First-principles data

- LiAsTe$_{2}$ [Fd-3m, #227]: r²SCAN volume of the unit cell 1640 Å³, number of atoms in the cell 64